We ran r²SCAN on TlPtHo₄ (space group F-43m) and found that its E_form is -0.7 eV/atom.
When the (001) surface of chalcopyrite MgSiP2 (space group I-42d) (ending in half a plane of P over MgSi, from the bulk band edges) is calculated with r²SCAN, the surface IP is 5.9 eV.
When CdS(10-10) covered by TiGe₂ is calculated with r2SCAN with HSE06 band edges (remark: this method failed a lab check: a barrier's change between two contacts on one III–V crystal; this method failed a lab check: a barrier's change between two nitrides or other such compounds on Si or Ge), the barrier height ΦBn is 0.225 eV and the barrier height ΦBp is 1.94 eV.
We ran HSE06 on S migration by the interstitial mechanism in Y3Al5O12 (space group Ia-3d) (garnet, charge -2) (remark: r2SCAN's barrier changed by +0.52 eV from the smaller supercell to the larger, so it may not be converged in the cell's size; In r2SCAN a form with the displaced host atom further from the guest, or the host further rearranged, lies up to 0.4 eV below the lowest compact form) and found that its E_mig along [1 -1 -1] is 2.15 eV.
When Ga4PN2Sb (space group P-4m2) is calculated with r²SCAN, the lowest optical-branch frequency at the BZ center (negative for an imaginary mode) is 53.85 cm⁻¹.
We ran r²SCAN on AuNiV₄C₂ (space group P-6m2) and found that its optical absorption per unit volume of a small spherical particle in water between 400 and 700 nm is 12 μm²/μm³ and its optical absorption per unit volume of a small spherical particle in water between 700 and 1350 nm is 3.7 μm²/μm³.
When SnAlCuSe₄ (space group I-4) (ε_biax = -2% in the (001) plane) is calculated with r²SCAN, the elastic strain energy is 3.567 meV/atom and the half-trace of the in-plane stress tensor (compression negative) is -1.184 GPa.
When a single cobalt impurity atom in Al₃Hf₅N (space group P6₃/mcm) is calculated with r²SCAN (remark: it replaces Hf), the solution energy E_sol at solute saturation is 0.62 eV, the volume change is -12.8 Å³ per solute atom and the solute magnetic moment is 1.3 μ_B.
We ran r²SCAN on SiGe(100) covered by CrP₂ and found that its interfacial energy is 1.14 J/m².
When Au₇Mg (space group I4/mmm) is calculated with r²SCAN, the 5d orbital population per Au atom (occupied states) is 9.8 and the centroid of the occupied Au 5d PDOS (EF = 0) is -4.47 eV.
When CsNaMnCl6 (space group P312) is calculated with r2SCAN+U+rVV10, the 5p orbital population per Cs atom (occupied states) is 6.0, the centre of gravity of the occupied Cs 5p states with respect to the top of the valence band is -6.05 eV, the 3d orbital population per Mn atom (occupied states) is 5.0, the centre of gravity of the occupied Mn 3d states with respect to the top of the valence band is -3.72 eV, the 3p orbital population per Cl atom (occupied states) is 5.5 and the centre of gravity of the occupied Cl 3p states with respect to the top of the valence band is -1.28 eV.
We ran HSE06 on Sc₄GeTe₂Se (space group P2/m) and found that its theoretical band-gap energy is 0.0 eV.